Calculated properties

Calculations on B4As3N [No. 215] with MACE-MPA-0+D3(BJ) (machine-learned potential) yield a V/N of 11.8 Å3/atom.
Calculations on Sc6ZnBi2 [P-62m] with r2SCAN meta-GGA yield a V/N of 23.8 Å3/atom.
With r2SCAN meta-GGA, we obtain for PtLi3NaO4 [No. 8] (Cm ordering, 58% unlike pairs) a V/N of 11.3 Å3/atom.
With r2SCAN meta-GGA, we obtain for GaNi4Pt4 [No. 139] (remark: doubtful) a V/N of 13.1 Å3/atom.